formula; symmetry; system; functional; remark; result
BaCaAu2Ge2; P-3m1; -; r²SCAN; -; "reflectivity for light of wavelength 450 nm 52 %; reflectivity for light of wavelength 550 nm 48 %; reflectivity for light of wavelength 633 nm 41 %; reflectivity for light of wavelength 650 nm 39 %"
Ba4PdAg; C2/c; -; r2SCAN+rVV10; -; "μ0M 0.017 T; spin polarization P at the Fermi energy 9 %"
ScIrGa4Al; P4/mmm; -; r²SCAN; -; incompressibility 110 GPa
Na3Ag(CO3)2; C2/m; -; r²SCAN; -; "average volume of sodium atoms by Bader partitioning 8.4 Å3; average volume of silver atoms by Bader partitioning 18.2 Å3; average volume of carbon atoms by Bader partitioning 3.3 Å3; average volume of oxygen atoms by Bader partitioning 15.1 Å3"
CuAuAl; I4mm; -; r²SCAN; -; (ρλ)_max (worst transport axis) 13.0 ×10⁻¹⁶ Ω m²
SrPd2Bi; Pmmn; -; r2SCAN+rVV10; metallic, and in good metals electrons carry most of the heat; "bulk modulus divided by modulus of rigidity 2.83; speed of longitudinal sound waves 2.86 km/s; shear sound velocity 1.40 km/s; average acoustic velocity 1.57 km/s; T_Debye 162 K; amorphous limit of the lattice thermal conductivity 0.38 W/m-K"
Sr2CaSi2N2; P21/m; -; r²SCAN; -; magnetization M 0.00 μ_B/atom
ZrTiCSe; P-3m1; -; r²SCAN; -; "λ_dip (reflectance) 400 nm; reflectivity at the dip 33 %"
AcMg3P3; R-3; -; r2SCAN+rVV10; -; "number of 6d electrons per actinium atom in filled states 2.0; number of 5f electrons per actinium atom in filled states 0.5; centroid of the occupied Ac 5f PDOS (E_VBM = 0) -2.26 eV; number of 3p electrons per phosphorus atom in filled states 4.6; centroid of the occupied P 3p PDOS (E_VBM = 0) -1.56 eV"
rhombohedral Bi2Te3; R-3m; N on Te's site, site 6c at 0 0 0.21; r2SCAN+rVV10 with HSE06 band edges; -; "(0/-) acceptor level above the valence band 0.00 eV; (0/-) acceptor level below the conduction band 0.85 eV"
Ti2Pd3 on β-Ga2O3(001); -; -; r²SCAN; -; specific interfacial energy -1.22 J/m^2
Ba2Mg4In3Ga; P-4m2; -; r²SCAN; -; "mean Bader charge on barium atoms 1.20 e; mean Bader charge on magnesium atoms 1.27 e; mean Bader charge on indium atoms -2.03 e; mean Bader charge on gallium atoms -1.38 e"